Simulation summary

r2SCAN+rVV10 run on P63/mmc Ru2B3(10-11) on Fm-3m Cu(100) finished: separation work = 3.78 J/m2, d_min (film–substrate) = 2.02 Å, ΔΦ (film relative to the substrate) = 0.61 eV
DFT (r2SCAN) run on Cs3Rh2F9 (space group P63/mmc), at T = 300 K finished: cubic-to-harmonic force ratio in percent at classical thermal displacements = 22, % of heat-carrying phonon scattering from 4ph processes = 25, percentage contribution of tunneling to thermal conductivity = 27
r2SCAN+rVV10 run on Fr2Li3Br5 (space group C2/m) finished: average Bader volume per Fr atom = 42.4 Å³, average Bader volume per Li atom = 3.9 Å³, average Bader volume per Br atom = 43.2 Å³
r2SCAN+rVV10 with HSE06 band edges run on Cmcm Ca3VN3(100) on P42/nmc HfO2(001) finished: valence-band edge of the film above that of the substrate = 4.34 eV, conduction-band edge of the film above that of the substrate = -0.0582 eV
DFT (r2SCAN) run on V6AuAs (space group Pm-3) finished: unscreened Drude plasma frequency ħω_p = 1.44 eV, lowest bulk plasmon energy = 17.75 eV, opaque-surface solar absorptance α_sol = 39 %, light transmittance τv of a 10 nm layer = 14 %, average interband dielectric loss factor ε″ over the 800–2500 nm band = 48
DFT (PBEsol) run on InAl3AsSb3 (space group R3m) finished: bulk modulus B0 = 54 GPa
DFT (PBEsol) run on Sr2GeS4 (space group Fddd) finished: ΔHf = -1.4 eV atom⁻¹
r2SCAN+rVV10 shifted to the HSE06 gap run on C2H8Cl5Hg2N (space group P21/c) finished: n∞ = 1.81, high-frequency dielectric constant = 3.26, n at 589 nm = 1.84, double refraction at long wavelengths = 0.116, optical anisotropy Δn (589 nm) = 0.122, Abbe's number = 28
r2SCAN+rVV10 run on CsK2TlBr6 (space group R3) finished: 6p orbital population per Tl atom (occupied states) = 1.4, 4p orbital population per Br atom (occupied states) = 5.5, Br 4p-band center vs. VBM (occupied states) = -0.69 eV
hybrid DFT (HSE06) run on Cr3(PO4)2 (space group P-1) finished: computed bandgap energy = 4.3 eV
r2SCAN+rVV10 run on CGT (CrGeTe3) (space group R-3), at T = 600 K finished: lattice thermal conductivity κL of an individual 100 nm crystallite along the a axis = 3.6 W m-1 K-1, lattice contribution to the thermal conductivity along b within one grain of size 100 nm = 3.6 W m-1 K-1, intragrain lattice thermal conductivity along c for a grain size of 100 nm = 0.47 W m-1 K-1
r2SCAN+rVV10 with HSE06 band edges run on InGa2Sb3 (space group Cc) finished: p-type doping limit above the VBM = -0.85 eV, n-type Fermi-level limit below the conduction band edge = -0.34 eV
hybrid DFT (HSE06) run on wittichenite BiCu3S3, fluorine replacing sulfur, site at 0.09 0.81 0.43, multiplicity 4, Wyckoff letter a finished: (+1/−1) charge transition level above the VBM = 1.03 eV, (+1/−1) charge transition level below the CBM = 0.68 eV
r2SCAN+rVV10 run on Rb2Nb3Cl9 (space group C2/m), at 300 K finished: cubic-to-harmonic force ratio in percent at classical thermal displacements = 18, % of heat-carrying phonon scattering from 4ph processes = 14, percentage contribution of tunneling to thermal conductivity = 28
DFT (r2SCAN) run on K5ReO6 (space group C2/m) finished: Bader partial charge averaged over K sites = 0.83 e, Bader partial charge averaged over Re sites = 3.08 e, Bader partial charge averaged over O sites = -1.21 e
r2SCAN+rVV10 shifted to the HSE06 gap run on Sr2MnTe3 (space group Pnma) finished: refractive index along the a axis at 589 nm = 2.78, b-axis refractive index at 589 nm = 2.77, c-axis refractive index at 589 nm = 2.79